DFT results

r²SCAN+U gives Ba2CuUO6 in I4/mmm, tetragonal an E above hull of 16 meV per atom, a crystal density of 7.50 g/cm3 and a formation enthalpy with spin-orbit coupling of -2.947 eV per atom.

r²SCAN+U gives Cs2Pu3O6 in C2/m, monoclinic an E above hull of 17 meV per atom and a crystal density of 7.74 g/cm3.

r²SCAN+U predicts that RaFeF6 in C2/m, monoclinic has an E above hull of 0.0 meV per atom, a crystal density of 5.55 g/cm3 and a formation enthalpy with spin-orbit coupling of -2.962 eV per atom.

r²SCAN+rVV10 predicts that SrMo2O5(SeO3)2 in P-1, triclinic has an E above hull of 0.0 meV per atom, an E_coh of 5.04 eV per atom and a crystal density of 4.40 g/cm3.

r²SCAN+U predicts that RaCuFeF7 in C2, monoclinic has an E above hull of 0.0 meV per atom, a crystal density of 5.82 g/cm3 and a formation enthalpy with spin-orbit coupling of -2.903 eV per atom.

DFT (r2SCAN) predicts that GeSi in P21, monoclinic has an E above hull of 8 meV per atom, an E_coh of 4.27 eV per atom and a crystal density of 3.91 g/cm3.

In experiments on K2Al2O(OH)6 (phase not stated), the density is 2.13 g/cm³ (298 K). DFT (r2SCAN) gives K2Al2O(OH)6 in Aea2, orthorhombic an E above hull of 0.0 meV per atom, an E_coh of 4.43 eV per atom and a crystal density of 2.19 g/cm3.

r²SCAN+rVV10 predicts that C24H24MnN6O8S2 in P-1 has an E above hull of 235 meV per atom, an E_coh of 4.94 eV per atom and a crystal density of 1.80 g/cm3.

DFT (r2SCAN) predicts that Sm2UO6 in Immm, orthorhombic (remark: 4f levels left out) has an E above hull of 0.0 meV per atom and a crystal density of 8.91 g/cm3.

DFT (r2SCAN) predicts that Na3CaMg3AlF14 in R-3m, rhombohedral has an E above hull of 0.0 meV per atom, an E_coh of 4.90 eV per atom and a crystal density of 3.05 g/cm3.

r²SCAN+rVV10 predicts that Ag2Al2TeSe3 in C2, monoclinic has an E above hull of 29 meV per atom, an E_coh of 3.68 eV per atom, a crystal density of 5.13 g/cm3 and a formation enthalpy with spin-orbit coupling of -0.619 eV per atom.

r²SCAN+rVV10 gives C17H14ClNO in P21 an E above hull of 257 meV per atom, an E_coh of 5.12 eV per atom and a crystal density of 1.34 g/cm3.

DFT (r2SCAN) gives K2PuO3 in C2/m an E above hull of 0.0 meV per atom, an E_coh of 4.80 eV per atom, a crystal density of 5.95 g/cm3 and a formation enthalpy with spin-orbit coupling of -2.578 eV per atom.

r²SCAN+U predicts that Cs2Cu3CoF10 in P-1, triclinic has an E above hull of 0.0 meV per atom and a crystal density of 4.72 g/cm3.

r²SCAN+rVV10 gives C4H14MgN2O10P2 in P21, monoclinic an E above hull of 142 meV per atom, an E_coh of 4.46 eV per atom and a crystal density of 1.99 g/cm3.

Measurements on NaCa2Al2(PO4)2(OH)F4·2H2O (P21/m) find a density of 2.962 g/cm³ (morinite). DFT (r2SCAN) predicts that morinite (NaCa2Al2(PO4)2(OH)F4·2H2O) has an E above hull of 0.0 meV per atom, an E_coh of 5.10 eV per atom and a crystal density of 2.99 g/cm3.

DFT (r2SCAN) predicts that Na3P4 in R-3c, rhombohedral has an E above hull of 44 meV per atom, an E_coh of 2.83 eV per atom and a crystal density of 1.95 g/cm3.

r²SCAN+rVV10 predicts that C24H30S2Se4 in P-1 has an E above hull of 127 meV per atom, an E_coh of 4.57 eV per atom and a crystal density of 1.96 g/cm3.

r²SCAN+rVV10 gives AuAlSe2 in I-42m, tetragonal an E above hull of 91 meV per atom, an E_coh of 3.79 eV per atom, a crystal density of 6.25 g/cm3 and a formation enthalpy with spin-orbit coupling of -0.543 eV per atom.

r²SCAN+rVV10 gives CsAu2UI8 in C2/m, monoclinic an E above hull of 58 meV per atom, an E_coh of 2.90 eV per atom, a crystal density of 5.82 g/cm3 and a formation enthalpy with spin-orbit coupling of -0.724 eV per atom.

DFT (r2SCAN) gives LiAc3B2O8 in P-3m1, trigonal an E above hull of 21 meV per atom, an E_coh of 6.62 eV per atom, a crystal density of 8.32 g/cm3 and a formation enthalpy with spin-orbit coupling of -3.238 eV per atom.

DFT (r2SCAN) gives K2CN4O5 in P21/c, monoclinic an E above hull of 390 meV per atom, an E_coh of 4.25 eV per atom and a crystal density of 2.27 g/cm3.

DFT (r2SCAN) predicts that NaBa3Ir2O9 in P63/mmc has an E above hull of 0.0 meV per atom, an E_coh of 5.10 eV per atom, a crystal density of 7.38 g/cm3 and a formation enthalpy with spin-orbit coupling of -1.976 eV per atom.

r²SCAN+U gives Rb4CuGe2O7 in P-1, triclinic an E above hull of 17 meV per atom and a crystal density of 4.00 g/cm3.